Simulation summary

Task: estimate the DFT-HSE06 result for LiCuGa2S4 [I-4].
Answer: formation energy -0.95 eV per atom